Compound  Symmetry  Case  Functional  Result  expt.
Pd2Ag3Au  No. 65  -  r2SCAN meta-GGA  unscreened plasma energy of free electrons 6.27 eV; least unscreened plasma energy over polarisations 5.50 eV; plasmonic quality −ε1/ε2 at 633 nm 0.44; sunlight absorbed by an opaque piece 34 %; daylight through a 10 nm film 32 %; width of hyperbolic range 0.00 eV  -
baddeleyite-type TiO2  P21/c  -  r2SCAN meta-GGA  calculated band gap 2.70 eV  TiO2 (phase not stated): band gap = 3.2 eV (bulk)
SrTe3S6  No. 36  -  r2SCAN+rVV10  nearest neighbours (Te–S) 2.37 Å; nearest neighbours (Sr–S) 2.96 Å  -
SnBrI3  No. 4  -  PET-OMAD-S+D3(BJ) (machine-learned potential)  bulk modulus 10 GPa  -
Na6BaO4  P42/nmc  -  r2SCAN shifted to the HSE06 gap  onset of direct absorption at 1 per μm 3.62 eV; calculated onset above band gap 0.57 eV; onset of direct absorption at 10 per μm 4.05 eV; direct absorption at 589 nm 0.00 per μm; efficiency of an ideal solar cell 0.5 μm thick by direct absorption 1.2 %  -
BaNiGa4  No. 51  -  r2SCAN meta-GGA  resistivity times mean free path along worst axis 21.8 ×10⁻¹⁶ Ω m²  -
Rb2AgPS4  No. 2  at T = 300 K  r2SCAN+rVV10  lattice thermal conductivity 0.50 W/(m K); isotopically pure lattice thermal conductivity 0.50 W/(m K); lattice thermal conductivity in 100 nm grains 0.43 W/(m K); lattice thermal diffusivity 0.36 mm²/s; isochoric heat capacity 1.40 MJ/(m³ K); heat capacity weighted anharmonic linewidth percent of frequency 7.2  -
MgRu2O6  No. 162  -  r2SCAN meta-GGA  formation energy -1.48 eV/atom  -